Simulation summary

With r2SCAN, we obtain for Ti<sub>4</sub>ZnGaC<sub>2</sub> [P-6m2, No. 187] an EFG tensor eigenvalue V<sub>zz</sub> for Zn of -11.1 ×10²¹ V/m², an EFG asymmetry (Zn) of 0.00, an absolute value of the nuclear quadrupole coupling constant of zinc of 32.8 MHz, a highest-frequency Zn NQR line of 9.85 MHz, an EFG tensor eigenvalue V<sub>zz</sub> for Ga of -15.6 ×10²¹ V/m² and an EFG asymmetry (Ga) of 0.00.

With r2SCAN+rVV10, we obtain for the (010) surface of Sr6Bi2AsP [P21/c] (ending in 2 Sr over Bi) an E<sub>surf</sub> of 0.65 J m-2.

Calculations on HoMnSi [Pnma] with r2SCAN yield a mean atomic volume of 18.7 Å^3/atom.

With r2SCAN, we obtain for Y2O2(CN2) [P63/mmc] a vibrational free energy F<sub>vib</sub> at T = 50 K of 86 meV atom⁻¹, a vibrational free energy F<sub>vib</sub> at T = 100 K of 85 meV atom⁻¹, a vibrational free energy F<sub>vib</sub> at T = 200 K of 77 meV atom⁻¹, a vibrational free energy F<sub>vib</sub> at T = 298 K of 61 meV atom⁻¹, a vibrational free energy F<sub>vib</sub> at T = 600 K of -19 meV atom⁻¹ and a vibrational free energy F<sub>vib</sub> at T = 1000 K of -178 meV atom⁻¹.

As measured, PuIr2 (Fd-3m) has a formation enthalpy of -0.675 eV/atom (298 K, Knudsen effusion mass spectrometry). With r2SCAN, we obtain for PuIr<sub>2</sub> [Fd-3m, No. 227] a ΔE<sub>f</sub> of -0.70 eV per atom.

Calculations on Bi<sub>3</sub>BO<sub>6</sub> [Pnma, No. 62] with HSE06 yield a computed min. direct gap of 3.47 eV, a computed SOC-corrected band gap of 2.79 eV and a computed E<sub>g</sub>^dir (with SOC) of 2.96 eV.

Calculations on 6H-SiC (000-1) covered by PtSb with r2SCAN yield an interfacial energy of 0.87 J m-2.

Calculations on R-3c NdAlO<sub>3</sub> (11-20) on an I4/mcm Ba<sub>3</sub>SiO<sub>5</sub> (112) substrate with r2SCAN+rVV10 with HSE06 band edges (remark: 4f levels left out) yield a ΔE<sub>v</sub> (NdAlO<sub>3</sub> relative to Ba<sub>3</sub>SiO<sub>5</sub>) of -2.05 eV and a ΔE<sub>c</sub> (NdAlO<sub>3</sub> relative to Ba<sub>3</sub>SiO<sub>5</sub>) of -1.31 eV.

With r2SCAN, we obtain for Eu<sub>2</sub>Ta<sub>2</sub>O<sub>7</sub> [Cmcm, No. 63] an Im ε<sub>inter</sub> at ħω = 3 eV of 0.78 and an Im ε<sub>inter</sub> at ħω = 5 eV of 3.0.

Calculations on K3Cr2P3S12 [P21/c] with PBEsol yield a ΔE<sub>f</sub> of -0.72 eV per atom.

With r2SCAN+U, we obtain for BaLaBiNiO<sub>6</sub> [P1, No. 1] a 24 component of the elastic stiffness tensor in Voigt notation of 2.1 GPa, a 25 component of the elastic stiffness tensor in Voigt notation of -1.3 GPa, a 26 component of the elastic stiffness tensor in Voigt notation of -0.3 GPa, a 34 component of the elastic stiffness tensor in Voigt notation of 10.0 GPa, a 35 component of the elastic stiffness tensor in Voigt notation of -1.4 GPa and a 36 component of the elastic stiffness tensor in Voigt notation of -3.7 GPa.

Calculations on Sn<sub>3</sub>S<sub>5</sub>Se [P31m, No. 157] (under biaxial strain of +0.75% in the (0001) plane) with rVV10 yield a lowest zone-center optical phonon frequency (negative if imaginary) of 61.13 cm-1.

Calculations on TiTa<sub>2</sub>W<sub>8</sub> [C2/m, No. 12] with MACE-MPA-0 (machine-learned potential) yield a lowest zone-center optical phonon frequency (negative if imaginary) of 104.5 cm-1.

Calculations on ScRuCuIn [Pmmm, No. 47] with r2SCAN yield an orbital-resolved DOS at E<sub>F</sub> for Sc 3d (eV⁻¹ per Sc atom) of 0.49, an orbital-resolved DOS at E<sub>F</sub> for Ru 4d (eV⁻¹ per Ru atom) of 0.70, an orbital-resolved DOS at E<sub>F</sub> for Cu 3d (eV⁻¹ per Cu atom) of 0.12, an orbital-resolved DOS at E<sub>F</sub> for In 5s (eV⁻¹ per In atom) of 0.040 and an orbital-resolved DOS at E<sub>F</sub> for In 5p (eV⁻¹ per In atom) of 0.32.

With r2SCAN+rVV10, we obtain for Ba<sub>8</sub>NiCu<sub>2</sub> [C2/m, No. 12] a worst-axis resistivity scaling figure of merit ρ<sub>0</sub> × λ of 63.7 ×10⁻¹⁶ Ω m² and a spin polarization of the current of -21 %.

With HSE06, we obtain for eta-Mn<sub>3</sub>N<sub>2</sub> (ferromagnetic (110) planes stacked antiferromagnetically) a computed E<sub>g</sub> of 0.00 eV.

Experimentally, SnP (Fm-3m) has a density of 5.86 g/cm³ (NaCl type, high-pressure phase quenched to ambient, powder X-ray diffraction). With r2SCAN, we obtain for rocksalt SnP a density ρ of 5.81 g/cm³, an energy above the lowest-energy combination of other phases of 57 meV atom⁻¹, an E<sub>coh</sub> per atom of 3.31 eV per atom and a DOS at the Fermi level of 0.31 per eV per atom.

Calculations on Tl2RuCl6 [I4/mmm, tetragonal] with r2SCAN+rVV10 yield a magnitude of m<sub>s</sub>(Ru) with SOC of 1.27 μ_B.

Calculations on EuHI [P4/nmm] with HSE06 yield a computed E<sub>g</sub> of 2.58 eV.

Calculations on V<sub>3</sub>Ge<sub>2</sub>C<sub>2</sub> [P6<sub>3</sub>/mmc, No. 194] (spin-paired calculation) with r2SCAN yield a mean atomic volume of 11.9 Å^3/atom.

With r2SCAN+U+rVV10, we obtain for Na<sub>3</sub>Mn<sub>2</sub>Cl<sub>8</sub> [C2/m, No. 12] an orbital-resolved DOS at E<sub>F</sub> for Mn 3d (eV⁻¹ per Mn atom) of 1.16 and an orbital-resolved DOS at E<sub>F</sub> for Cl 3p (eV⁻¹ per Cl atom) of 0.55.

With r2SCAN, we obtain for V<sub>5</sub>Mn<sub>4</sub>Co [P4/mmm, No. 123] a worst-axis resistivity scaling figure of merit ρ<sub>0</sub> × λ of 25.3 ×10⁻¹⁶ Ω m² and a spin polarization of the current of -44 %.

Calculations on Mg<sub>2</sub>HfCrC<sub>2</sub>N<sub>2</sub> [P6<sub>3</sub>/mmc, No. 194] with r2SCAN yield a largest atomic magnetic moment of 1.16 μ_B, a μ_0M_s of 0.00 T, a modulus of the electron spin polarization P(E<sub>F</sub>) of 0.00 % and a lowest energy among non-FM spin configurations, referenced to FM of -152 meV per magnetic atom.

With r2SCAN, we obtain for MgPt<sub>4</sub> [I4/m, No. 87] a net spin moment of 0.09 Bohr magnetons per atom.